* Ag$_4$SnSe$_5$ [I4/m, #87]: r2SCAN energy above hull 32 meV/atom, cohesive energy 2.93 eV/atom, states at Fermi level 0.32 per eV per atom, unenhanced Sommerfeld coefficient 7.4 mJ/(mol K²), density 7.21 g/cm³, formation energy with spin-orbit coupling -0.190 eV/atom
* MgMnSe$_2$ [P$\bar{4}$m2, #115]: r2SCAN+rVV10 isochoric heat capacity (50 K) 31.6 J/(mol K), isochoric heat capacity (100 K) 61.2 J/(mol K), isochoric heat capacity (200 K) 86.0 J/(mol K), isochoric heat capacity (298 K) 92.8 J/(mol K), isochoric heat capacity (600 K) 98.0 J/(mol K), isochoric heat capacity (1000 K) 99.2 J/(mol K)
* Ba2YCr3O7 [Pmmm]: r2SCAN+U isochoric heat capacity (50 K) 43 J/(mol K), isochoric heat capacity (100 K) 121 J/(mol K), isochoric heat capacity (200 K) 221 J/(mol K), isochoric heat capacity (298 K) 265 J/(mol K), isochoric heat capacity (600 K) 307 J/(mol K), isochoric heat capacity (1000 K) 317 J/(mol K)
* Ca$_4$Pd$_2$Pt [R$\bar{3}$m, #166]: r2SCAN energy above hull 53 meV/atom, cohesive energy 3.86 eV/atom, states at Fermi level 0.49 per eV per atom, unenhanced Sommerfeld coefficient 8.12 mJ/(mol K²), density 5.50 g/cm³, formation energy with spin-orbit coupling -0.665 eV/atom
* Mg5PdAu2In2 [P4/mbm]: r2SCAN energy above hull 70 meV/atom, cohesive energy 2.84 eV/atom, states at Fermi level 0.30 per eV per atom, unenhanced Sommerfeld coefficient 7.1 mJ/(mol K²), density 7.00 g/cm³, formation energy with spin-orbit coupling -0.418 eV/atom
* ordered Sr$_4$As$_{2.5}$P$_{0.5}$ [I$\bar{4}$, #82]: r2SCAN+rVV10 energy above hull 49 meV/atom, cohesive energy 3.76 eV/atom, states at Fermi level 0.88 per eV per atom, unenhanced Sommerfeld coefficient 14.56 mJ/(mol K²), density 4.45 g/cm³
* Sc$_2$AsSe [P4/mmm, #123]: r2SCAN energy above hull 18 meV/atom, cohesive energy 5.11 eV/atom, states at Fermi level 0.38 per eV per atom, unenhanced Sommerfeld coefficient 3.60 mJ/(mol K²), density 4.97 g/cm³
* rocksalt zirconium nitride (ZrN) [Fm$\bar{3}$m, #225]: a learned potential, harmonic, on a structure that the potential relaxed and DFT didn't ratio of the lowest phonon gap's upper edge to its lower (1 if there is no gap) by a learned potential 2, zero-point energy by a learned potential 64.3 meV per atom, vibrational entropy at 298 K by a learned potential 37.2 J/(mol K); vs observed: standard entropy = 38.86 J/(mol K) (298 K)